Crystal, Symmetry, System, Method, Frequency of the lowest Γ-point optical mode (negative values denote imaginary frequencies) [cm-1]
Ti2Se, P6_3/mmc, -, HSE06, 106.0
ZnCs2F5, P4/mmm, "+2% biaxial strain in (001), no Poisson relaxation", r2SCAN, 51.89